With r²SCAN+rVV10, we obtain for monoclinic UAgTl$_2$Se$_4$ in P2/m a nearest-neighbour U–Se distance of 2.69 Å, a nearest-neighbour Ag–Se distance of 2.79 Å and a nearest-neighbour Tl–Se distance of 3.18 Å. Calculations on cubic MgNaFr$_2$F$_6$ in Fm-3m with r²SCAN yield a nearest-neighbour Mg–F distance of 2.01 Å, a nearest-neighbour Na–F distance of 2.37 Å and a nearest-neighbour Fr–F distance of 3.10 Å. With r²SCAN+U, we obtain for monoclinic CoBaLiF$_6$ in P2$_1$/c a nearest-neighbour Co–F distance of 1.84 Å, a nearest-neighbour Li–F distance of 1.88 Å and a nearest-neighbour Ba–F distance of 2.64 Å. With r²SCAN+rVV10, we obtain for Ba4SbS2 in Cmcm a nearest-neighbour Ba–S distance of 3.08 Å and a nearest-neighbour Ba–Sb distance of 3.47 Å. Calculations on monoclinic KPuO$_5$P in C2/c with r²SCAN+U yield a nearest-neighbour P–O distance of 1.55 Å, a nearest-neighbour Pu–O distance of 2.08 Å and a nearest-neighbour K–O distance of 2.55 Å. With r²SCAN, we obtain for La2Pt2Al in C2/c a nearest-neighbour Pt–Al distance of 2.64 Å and a nearest-neighbour La–Pt distance of 3.07 Å. With r²SCAN, we obtain for cubic GaCoCu$_2$ in F-43m a nearest-neighbour Cu–Co distance of 2.50 Å and a nearest-neighbour Cu–Ga distance of 2.50 Å. With r²SCAN, we obtain for Y3Ni6Al2 in Im-3m a nearest-neighbour Ni–Al distance of 2.45 Å and a nearest-neighbour Y–Ni distance of 2.78 Å. Calculations on rhombohedral NpMnCd$_2$O$_6$ in R-3 with r²SCAN+U yield a nearest-neighbour Np–O distance of 2.09 Å, a nearest-neighbour Mn–O distance of 2.14 Å and a nearest-neighbour Cd–O distance of 2.19 Å. With r²SCAN, we obtain for monoclinic SnInAu$_2$ in Pm a nearest-neighbour Au–Sn distance of 2.80 Å and a nearest-neighbour Au–In distance of 2.81 Å. With r²SCAN+rVV10, we obtain for MgSeO3·6H2O in R3 a nearest-neighbour H–O distance of 0.98 Å, a nearest-neighbour Se–O distance of 1.71 Å and a nearest-neighbour Mg–O distance of 2.05 Å. Calculations on PdPt2Bi in Imma with r²SCAN yield a shortest Pt–Pt bond length of 2.79 Å, a nearest-neighbour Pd–Pt distance of 2.80 Å and a nearest-neighbour Pd–Bi distance of 2.81 Å. Calculations on RaPuCl6 in R-3 with r²SCAN+U yield a nearest-neighbour Pu–Cl distance of 2.61 Å and a nearest-neighbour Ra–Cl distance of 3.20 Å. Calculations on Sc4P2SeS in I-4m2 with r²SCAN yield a nearest-neighbour Sc–P distance of 2.56 Å, a nearest-neighbour Sc–S distance of 2.66 Å and a nearest-neighbour Sc–Se distance of 2.66 Å. Calculations on monoclinic ordered ZnGa$_{1.5}$Al$_{3.5}$ in P2/m with r²SCAN yield a shortest Al–Al bond length of 2.57 Å, a nearest-neighbour Ga–Al distance of 2.65 Å and a nearest-neighbour Zn–Al distance of 2.76 Å. Calculations on rhombohedral AsTe$_3$ in R-3m with r²SCAN+rVV10 yield a nearest-neighbour As–Te distance of 2.95 Å and a shortest Te–Te bond length of 3.17 Å.